DFT results

DFT (r2SCAN) gives Hf4Si2CN (P-3m1, #164) a resistivity from phonons at 300 K (in the basal plane) of 20.52 μΩ cm, a resistivity from phonons at 300 K (along c) of 32.01 μΩ cm, an electron-phonon coupling constant λ of 0.607 and an electrons' mean free path at 300 K of 5.516 nm. DFT (r2SCAN) predicts that TiRhP (P-62m) (remark: doubtful) has a resistivity from phonons at 300 K (in the basal plane) of 181.5 μΩ cm, a resistivity from phonons at 300 K (along c) of 115.5 μΩ cm, an electron-phonon coupling constant λ of 0.500 and an electrons' mean free path at 300 K of 2.481 nm. DFT-PBEsol predicts that Y2TeSe (P4mm, #99) (on the lattice of In2TeSe) has a resistivity from phonons at 300 K (in the basal plane) of 56.85 μΩ cm, a resistivity from phonons at 300 K (along c) of 106.2 μΩ cm, an electron-phonon coupling constant λ of 0.923 and an electrons' mean free path at 300 K of 2.653 nm. DFT-PBEsol predicts that IrCu (I41/amd, #141) (on the lattice of IrRh) has a resistivity from phonons at 300 K (in the basal plane) of 23.83 μΩ cm, a resistivity from phonons at 300 K (along c) of 31.68 μΩ cm, an electron-phonon coupling constant λ of 0.421 and an electrons' mean free path at 300 K of 3.951 nm. DFT (r2SCAN) predicts that TaTiC (P31m, #157) has a resistivity from phonons at 300 K (in the basal plane) of 107.5 μΩ cm, a resistivity from phonons at 300 K (along c) of 105.4 μΩ cm, an electron-phonon coupling constant λ of 0.556 and an electrons' mean free path at 300 K of 2.558 nm. DFT-PBEsol gives CuPt3 (P4/mmm, #123) a resistivity from phonons at 300 K (in the basal plane) of 10.24 μΩ cm, a resistivity from phonons at 300 K (along c) of 12.18 μΩ cm, an electron-phonon coupling constant λ of 0.418 and an electrons' mean free path at 300 K of 6.144 nm. DFT (r2SCAN) predicts that NiCu2Al3 (P-3m1, #164) has a resistivity from phonons at 300 K (in the basal plane) of 6.083 μΩ cm, a resistivity from phonons at 300 K (along c) of 6.657 μΩ cm, an electron-phonon coupling constant λ of 0.229 and an electrons' mean free path at 300 K of 23.25 nm. DFT (r2SCAN) gives BaSrGa4 (P6/mmm) a resistivity from phonons at 300 K (in the basal plane) of 36.22 μΩ cm, a resistivity from phonons at 300 K (along c) of 157.7 μΩ cm, an electron-phonon coupling constant λ of 0.439 and an electrons' mean free path at 300 K of 5.044 nm. DFT (r2SCAN) predicts that TiMoAu (P4/nmm, #129) (on the lattice of TiNbAu) has a resistivity from phonons at 300 K (in the basal plane) of 20.83 μΩ cm, a resistivity from phonons at 300 K (along c) of 31.98 μΩ cm, an electron-phonon coupling constant λ of 0.321 and an electrons' mean free path at 300 K of 7.063 nm. DFT-PBEsol gives YCo2Ge2 (I4/mmm) a resistivity from phonons at 300 K (in the basal plane) of 23.07 μΩ cm, a resistivity from phonons at 300 K (along c) of 10.99 μΩ cm, an electron-phonon coupling constant λ of 0.203 and an electrons' mean free path at 300 K of 9.009 nm. DFT (r2SCAN) gives MgScCu2 (P4/mmm) a resistivity from phonons at 300 K (in the basal plane) of 13.25 μΩ cm, a resistivity from phonons at 300 K (along c) of 10.96 μΩ cm, an electron-phonon coupling constant λ of 0.380 and an electrons' mean free path at 300 K of 7.934 nm. DFT (r2SCAN) predicts that GaBNSb (P3m1, #156) (+3.6% biaxial strain in the (0001) plane, other dimensions held) has a resistivity from phonons at 300 K (in the basal plane) of 46.18 μΩ cm, a resistivity from phonons at 300 K (along c) of 111.3 μΩ cm, an electron-phonon coupling constant λ of 0.388 and an electrons' mean free path at 300 K of 8.057 nm. DFT (r2SCAN) gives V3Mo3Ge2 (R32, #155) a resistivity from phonons at 300 K (in the basal plane) of 49.71 μΩ cm, a resistivity from phonons at 300 K (along c) of 46.40 μΩ cm, an electron-phonon coupling constant λ of 0.391 and an electrons' mean free path at 300 K of 4.129 nm. DFT (r2SCAN) gives Ta3Mo3Sb2 (R32, #155) a resistivity from phonons at 300 K (in the basal plane) of 29.75 μΩ cm, a resistivity from phonons at 300 K (along c) of 28.65 μΩ cm, an electron-phonon coupling constant λ of 0.475 and an electrons' mean free path at 300 K of 4.897 nm.